| compound | symmetry | method | remark | result | measured |
|---|---|---|---|---|---|
| Ba2TaN3 | C2/c | r2SCAN+rVV10 | - | density 6.91 g/cm3; energy above the convex hull of competing phases -259 meV per atom; E_coh per atom 5.90 eV atom⁻¹ | - |
| amorphous Hf79Zr14Ta7 oxide | - | r2SCAN+rVV10 | a learned potential made the glass | density 8.911 g/cm3; elastic modulus (E) 148.403 GPa; mean cationic coordination number ⟨CN⟩ 6.503; average bond length 2.108 angstrom; ΔEf -3.666 eV atom⁻¹ | - |
| Ba(O2)2 | C2/c | DFT (r2SCAN) | - | density 4.63 g/cm3; energy above the convex hull of competing phases 58 meV per atom; E_coh per atom 3.89 eV atom⁻¹; Fermi-level density of states 0.40 per eV per atom | - |
| CaCo2Si2 | I4/mmm | DFT (PBEsol) | - | density 4.90 g/cm3; energy above the convex hull of competing phases -23 meV per atom; Fermi-level density of states 0.39 per eV per atom | - |
| Rb4Ta3NbO12 | Im-3m | hybrid DFT (HSE06) | - | density 7.440 g/cm3; average nearest-neighbour interatomic distance 2.179 angstrom; lattice constant a 8.052 angstrom; average Rb-site bond length (12 nearest neighbors) 2.847 angstrom | - |
| amorphous Ge40Se31.2Si20S8.8 | - | a learned potential | - | density 3.918 g/cm3; number density n 37.976 atoms/nm³; average coordination number 3.192 | - |
| La5Mo2O12 | C2 | r2SCAN+U | - | density 6.07 g/cm3; energy above the convex hull of competing phases -3 meV per atom | - |
| Cu2CdGeTe2S2 | C2 | DFT (r2SCAN) | - | density 5.50 g/cm3; energy above the convex hull of competing phases 42 meV per atom; E_coh per atom 3.24 eV atom⁻¹ | - |
| amorphous Sb35Ge10Se55 | - | r2SCAN+rVV10 | a learned potential made the glass | density 5.111 g/cm3; elastic modulus (E) 21.266 GPa; average coordination number 2.623; average bond length 2.607 angstrom; ΔEf -0.157 eV atom⁻¹ | - |
| InAlO2 | R-3m | DFT (r2SCAN) | - | density 6.16 g/cm3; energy above the convex hull of competing phases 66 meV per atom; E_coh per atom 5.31 eV atom⁻¹; Fermi-level density of states 0.00 per eV per atom | - |
| CaLaAg2 | Fm-3m | DFT (r2SCAN) | - | density 6.217 g/cm3; average nearest-neighbour interatomic distance 3.247 angstrom; lattice constant a 7.499 angstrom; average Ca-site bond length (6 nearest neighbors) 3.247 angstrom | - |
| amorphous Ti55Zr23Si17B5 | - | DFT (r2SCAN) | a learned potential made the glass | density 5.012 g/cm3; average coordination number 11.857; average bond length 2.910 angstrom; ΔEf -0.256 eV atom⁻¹ | - |
| hexagonal ZrP | - | DFT (r2SCAN) | - | density 5.42 g/cm3; energy above the convex hull of competing phases -268 meV per atom; E_coh per atom 6.10 eV atom⁻¹; Fermi-level density of states 0.31 per eV per atom | density 5.57 g/cm³ (β, X-ray) |
| amorphous Se60Ge24S16 | - | r2SCAN+rVV10 | a learned potential made the glass | density 3.80 g/cm3 | - |
| MgZn4S5 | R3m | DFT (r2SCAN) | - | density 3.675 g/cm3; average nearest-neighbour interatomic distance 2.341 angstrom; lattice constant a 3.845 angstrom; unit-cell parameter c 47.22 angstrom; average Zn-site bond length (4 nearest neighbors) 2.344 angstrom | - |
| GaAlSb2 | P-4m2 | DFT (r2SCAN) | - | density 4.84 g/cm3; energy above the convex hull of competing phases 3 meV per atom; E_coh per atom 3.13 eV atom⁻¹ | - |
| D011 NiAl3 | - | DFT (r2SCAN) | - | density 4.05 g/cm3; energy above the convex hull of competing phases -12 meV per atom; E_coh per atom 4.27 eV atom⁻¹; Fermi-level density of states 0.26 per eV per atom | density 4 g/cm³ |
| amorphous Hf69Zr20Al11 oxide | - | r2SCAN+rVV10 | a learned potential made the glass | density 8.122 g/cm3; elastic modulus (E) 148.001 GPa; mean cationic coordination number ⟨CN⟩ 6.224; average bond length 2.083 angstrom; ΔEf -3.671 eV atom⁻¹ | - |
| HfNb2O5 | P-1 | DFT (r2SCAN) | - | density 7.34 g/cm3; energy above the convex hull of competing phases 132 meV per atom; E_coh per atom 7.09 eV atom⁻¹ | - |
| Pb6(Te2O6)(TeO3)2Br4 | C2/m | DFT (r2SCAN) | - | density 7.19 g/cm3 | Pb6(Te2O6)(TeO3)2Br4 (monoclinic): density 7.295 g/cm³ (single crystal, calculated from X-ray cell) |
| Rh2O3 | Pbcn | DFT (r2SCAN) | - | density 8.31 g/cm3; energy above the convex hull of competing phases -33 meV per atom; E_coh per atom 4.77 eV atom⁻¹ | density 8.28 g/cm³ (high-pressure orthorhombic, directly measured density) |
| amorphous In66Mg19Sn15 oxide | - | r2SCAN+rVV10 | a learned potential made the glass | density 6.304 g/cm3; elastic modulus (E) 119.871 GPa; mean cationic coordination number ⟨CN⟩ 5.504; average bond length 2.125 angstrom; ΔEf -1.956 eV atom⁻¹ | - |
| LiNbSiO5 | Pnma | DFT (r2SCAN) | - | density 3.74 g/cm3; energy above the convex hull of competing phases -6 meV per atom; E_coh per atom 6.25 eV atom⁻¹ | - |
| As2Se5 | Fdd2 | r2SCAN+rVV10 | - | density 4.22 g/cm3; energy above the convex hull of competing phases 56 meV per atom; E_coh per atom 2.85 eV atom⁻¹ | As2Se5 (amorphous, glass): density 4.53 g/cm³ |